crystal	symmetry	method	formation energy from the elements [eV per atom]
Cs2P2S6	Immm, No. 71	r2SCAN	-0.84